Simulation summary

| Compound | Space group | System | Method | Result |
|---|---|---|---|---|
| Rh3CeB2 | P6/mmm, no. 191 | - | DFT-PBE | density 9.68 g/cm³; energy above competing phases 0 meV/atom; cohesive energy 6.36 eV/atom; states at Fermi level 0.76 per eV per atom |
| Li8PtO6 | R-3 | - | DFT-r2SCAN | density 4.59 g/cm³; energy above competing phases -9 meV/atom; cohesive energy 4.15 eV/atom |
| Ru2TaTi | R-3m, no. 166 | - | anisotropic Eliashberg theory in r²SCAN | superconducting temperature by anisotropic Eliashberg theory in r2SCAN 9.7 K |
| TaRbB6O12 | R-3c, no. 167 | gap: HSE06, wavelength: 173, thickness: 500 | r²SCAN+rVV10 with independent particles and HSE06's gap, at long wavelengths | long-wave refractive index by independent particles 1.68; long-wave birefringence by independent particles 0.102 |
| YBaTe2 | P6_3/mmc, no. 194 | - | DFT-PBEsol | logarithmic mean energy of the phonons that couple 10.8 meV; product of λ and the phonons' mean square energy 45 meV² |
| IrCa2(110) | I4/mcm, no. 140 | - | DFT-PBE | surface energy 0.8 J/m² |
| TaBaPN4 | I-4, no. 82 | - | DFT-r2SCAN | density 5.42 g/cm³; energy above competing phases 116 meV/atom; cohesive energy 5.73 eV/atom |
| GeBrF | Pna2_1, no. 33 | - | r²SCAN+rVV10 | volume 23 Å³ per atom |
| MgCdSSe | P3m1, no. 156 | - | DFT-PBEsol | density 4.049 g/cm³; mean distance to the nearest neighbour 2.497 Å; lattice constant a 4.173 Å; lattice constant c 6.737 Å; mean distance from the Mg site to its 4 nearest neighbours 2.527 Å |
| Rb6Sr3P4S16 | I-4c2 | - | r²SCAN+rVV10 | net magnetic moment 0.0 μB per atom |
| Cr2NaO4 | Imma, no. 74 | - | r²SCAN+U | density 4.12 g/cm³; states at Fermi level 0.195 per eV per atom |
| Ca2Pd2Al | C2/c | - | DFT-r2SCAN | net magnetic moment 0.0 μB per atom |